{"formula": "tetragonal Pb2PoTe", "sg": "No. 123", "xc": "r2SCAN+rVV10", "unit cell volume [Å³]": 140.9, "number of atoms in the cell": 4}
{"formula": "hexagonal Hg4OF6", "sg": "No. 186", "xc": "r2SCAN", "unit cell volume [Å³]": 315.7, "number of atoms in the cell": 22}
{"formula": "ThCr2Si2-type BaRu2As2", "sg": "No. 139", "xc": "optB88-vdW", "unit cell volume (Z = 2) [Å³]": 218.7}
{"formula": "Na2AgPb", "sg": "F-43m", "xc": "PBEsol", "unit cell volume [Å³]": 367.4, "number of atoms in the cell": 16}
{"formula": "rhombohedral Sn2GaSbS5", "sg": "No. 160", "xc": "LDA", "unit cell volume (hexagonal axes) [Å³]": 592.9, "number of atoms in the cell": 27}
{"formula": "TiSi2", "sg": "Fm-3m", "xc": "PBE", "unit cell volume [Å³]": 211.5, "number of atoms in the cell": 12}
{"formula": "NiAl4", "sg": "I4/mmm", "xc": "PET-OMat-S (machine-learned potential)", "unit cell volume (Z = 2) [Å³]": 146.3}
{"formula": "tetragonal WMo2Pt", "sg": "No. 123", "xc": "LDA", "unit cell volume [Å³]": 59.75, "number of atoms in the cell": 4, "volume per atom [Å³]": 14.94}
{"formula": "Bi2S2Se", "sg": "C2/m", "xc": "rVV10", "unit cell volume [Å³]": 279.5, "number of formula units Z": 2}
{"formula": "monoclinic ordered SnSe0.8Te0.2", "sg": "No. 12", "xc": "PET-OMat-S (machine-learned potential)", "unit cell volume [Å³]": 575.0, "number of atoms in the cell": 20}
{"formula": "monoclinic Ga2PAs", "sg": "No. 8", "xc": "LDA", "unit cell volume [Å³]": 501.7, "number of formula units Z": 6, "volume per atom [Å³]": 20.90}
{"formula": "rhombohedral ordered Sn0.75Ge0.25O", "sg": "No. 146", "xc": "PBEsol", "unit cell volume (hexagonal axes) [Å³]": 402.1, "number of atoms in the cell": 24}